Simulation summary

[r2SCAN + SOC] CaBi6O4(PO4)4 (P-1), conduction-band electrons: Seebeck coefficient at 900 K (doping 1e+18 per cm³) = -751 μV/K, Seebeck coefficient at 900 K (doping 1e+19 per cm³) = -552 μV/K, Seebeck coefficient at 900 K (doping 1e+20 per cm³) = -354 μV/K, Seebeck coefficient at 900 K (doping 1e+21 per cm³) = -152 μV/K
[HSE06 + SOC] K2Au2SnS4 (P-1), conduction-band electrons: Seebeck coefficient at 900 K (doping 1e+18 per cm³) = -558 μV/K, Seebeck coefficient at 900 K (doping 1e+19 per cm³) = -362 μV/K, Seebeck coefficient at 900 K (doping 1e+20 per cm³) = -183 μV/K, Seebeck coefficient at 900 K (doping 1e+21 per cm³) = -85 μV/K
[r2SCAN + SOC] La2NCl3 (Ibam), conduction-band electrons: Seebeck coefficient at 900 K (doping 1e+18 per cm³) = -761 μV/K, Seebeck coefficient at 900 K (doping 1e+19 per cm³) = -562 μV/K, Seebeck coefficient at 900 K (doping 1e+20 per cm³) = -365 μV/K, Seebeck coefficient at 900 K (doping 1e+21 per cm³) = -171 μV/K
[r2SCAN + SOC] Li4UO5 (I4/m), holes: Seebeck coefficient at 900 K (doping 1e+18 per cm³) = 814 μV/K, Seebeck coefficient at 900 K (doping 1e+19 per cm³) = 616 μV/K, Seebeck coefficient at 900 K (doping 1e+20 per cm³) = 419 μV/K, Seebeck coefficient at 900 K (doping 1e+21 per cm³) = 230 μV/K
[HSE06 + SOC] Mg3WO6 (R-3), holes (remark: The holes are so heavy that they may hop rather than move in bands, which the calculation assumes): Seebeck coefficient at 900 K (doping 1e+18 per cm³) = 844 μV/K, Seebeck coefficient at 900 K (doping 1e+19 per cm³) = 646 μV/K, Seebeck coefficient at 900 K (doping 1e+20 per cm³) = 447 μV/K, Seebeck coefficient at 900 K (doping 1e+21 per cm³) = 248 μV/K
[HSE06 + SOC] ilmenite-type ZnGeO3 (R-3), electrons: Seebeck coefficient at 900 K (doping 1e+18 per cm³) = -468 μV/K, Seebeck coefficient at 900 K (doping 1e+19 per cm³) = -274 μV/K, Seebeck coefficient at 900 K (doping 1e+20 per cm³) = -107 μV/K
[HSE06 + SOC] In4As3P (P-43m), holes: Seebeck coefficient at 900 K (doping 1e+18 per cm³) = 202 μV/K, Seebeck coefficient at 900 K (doping 1e+19 per cm³) = 424 μV/K, Seebeck coefficient at 900 K (doping 1e+20 per cm³) = 246 μV/K, Seebeck coefficient at 900 K (doping 1e+21 per cm³) = 108 μV/K
[r2SCAN + SOC] Sc2GaF9 (P-3m1), holes: Seebeck coefficient at 900 K (doping 1e+18 per cm³) = 898 μV/K, Seebeck coefficient at 900 K (doping 1e+19 per cm³) = 700 μV/K, Seebeck coefficient at 900 K (doping 1e+20 per cm³) = 502 μV/K, Seebeck coefficient at 900 K (doping 1e+21 per cm³) = 303 μV/K
[HSE06 + SOC] Cu2ZnSiTe2S2 (C2), holes: Seebeck coefficient at 900 K (doping 1e+18 per cm³) = 713 μV/K, Seebeck coefficient at 900 K (doping 1e+19 per cm³) = 516 μV/K, Seebeck coefficient at 900 K (doping 1e+20 per cm³) = 326 μV/K, Seebeck coefficient at 900 K (doping 1e+21 per cm³) = 160 μV/K
[HSE06 + SOC] ordered Hf0.75Zr0.25O2 (P-1), holes: Seebeck coefficient at 900 K (doping 1e+18 per cm³) = 786 μV/K, Seebeck coefficient at 900 K (doping 1e+19 per cm³) = 588 μV/K, Seebeck coefficient at 900 K (doping 1e+20 per cm³) = 389 μV/K, Seebeck coefficient at 900 K (doping 1e+21 per cm³) = 191 μV/K
[r2SCAN + SOC] CdZn3O4 (Pmn21), holes (remark: The undoped crystal's own electrons and holes change the coefficient by 10 μV/K or more up to 10¹⁹ per cm³ at 900 K, and the second set's often at heavier doping and lower temperature too. Those values, of which some even have their sign reversed, hang on the gap, and on giving electrons and holes the same relaxation time. r2SCAN usually makes a gap too narrow. HSE06 gives these bands a gap of 1.98 eV): Seebeck coefficient at 900 K (doping 1e+18 per cm³) = -111 μV/K, Seebeck coefficient at 900 K (doping 1e+19 per cm³) = 555 μV/K, Seebeck coefficient at 900 K (doping 1e+20 per cm³) = 398 μV/K, Seebeck coefficient at 900 K (doping 1e+21 per cm³) = 210 μV/K
[r2SCAN + SOC] YBO2Se (Cmc21), holes: Seebeck coefficient at 900 K (doping 1e+18 per cm³) = 630 μV/K, Seebeck coefficient at 900 K (doping 1e+19 per cm³) = 432 μV/K, Seebeck coefficient at 900 K (doping 1e+20 per cm³) = 235 μV/K, Seebeck coefficient at 900 K (doping 1e+21 per cm³) = 73 μV/K
[r2SCAN + SOC] chalcopyrite LiInTe2, conduction-band electrons: Seebeck coefficient at 900 K (doping 1e+18 per cm³) = -662 μV/K, Seebeck coefficient at 900 K (doping 1e+19 per cm³) = -466 μV/K, Seebeck coefficient at 900 K (doping 1e+20 per cm³) = -286 μV/K, Seebeck coefficient at 900 K (doping 1e+21 per cm³) = -142 μV/K
[r2SCAN + SOC] K2GeSe3 (P-1), electrons: Seebeck coefficient at 900 K (doping 1e+18 per cm³) = -695 μV/K, Seebeck coefficient at 900 K (doping 1e+19 per cm³) = -497 μV/K, Seebeck coefficient at 900 K (doping 1e+20 per cm³) = -299 μV/K, Seebeck coefficient at 900 K (doping 1e+21 per cm³) = -104 μV/K
[r2SCAN + SOC] TlTbS2 (R-3m), electrons: Seebeck coefficient at 900 K (doping 1e+18 per cm³) = -784 μV/K, Seebeck coefficient at 900 K (doping 1e+19 per cm³) = -586 μV/K, Seebeck coefficient at 900 K (doping 1e+20 per cm³) = -389 μV/K, Seebeck coefficient at 900 K (doping 1e+21 per cm³) = -202 μV/K
[r2SCAN + SOC] Ba4Nb2O9 (P-3m1), conduction-band electrons: Seebeck coefficient at 900 K (doping 1e+18 per cm³) = -770 μV/K, Seebeck coefficient at 900 K (doping 1e+19 per cm³) = -571 μV/K, Seebeck coefficient at 900 K (doping 1e+20 per cm³) = -373 μV/K, Seebeck coefficient at 900 K (doping 1e+21 per cm³) = -176 μV/K